Computed values

compound; symmetry; system; method; computed energy band gap [eV]; lab value
NaBa6GdZr2Ti6O24; No. 8; -; HSE06; 3.88; -
CsRbPtC2; P3m1; -; r2SCAN+rVV10; 1.34; -
WAl2Cu; No. 123; -; mBEEF; 0.00; -
Sc2CoAg; No. 123; at 1.5 GPa; HSE06; 0.00; -
anhydrous calcium sulfate (CaSO4); No. 141; -; HSE06; 8.07; -
In2HfBr2I4; No. 12; +1.5% biaxial strain in the (100) plane; HSE06; 2.86; -
Pb5CdSe3Te3; No. 156; on the lattice of Pb5ZnSe3Te3; HSE06; 0.83; -
KPbCrF6; P-31c; -; HSE06; 5.08; -
La2MgO4; No. 64; -; HSE06; 4.85; -
TlMgSbCl6; No. 149; -; HSE06; 3.85; -
CsGeO6Cl; No. 149; +1.6% uniaxial strain along [11-20]; r2SCAN+D3(BJ); 2.69; -
aluminum(III) oxide (Al2O3); No. 36; -; HSE06; 6.06; Al2O3 (α, R-3c): band gap = 8.8 eV (300 K)
Rb2Mn3S4; No. 72; -; HSE06; 3.43; -
BiAs2InSe2Te4; No. 6; -3% biaxial strain in the (001) plane; HSE06; 0.38; -
Sc3SiSe; -; (100)-oriented film, about 15 Å thick (on the ordered crystal's own axes), with Y for the outermost Sc; HSE06; 0.00; -
La6Sb5P; No. 12; -; HSE06; 0.00; -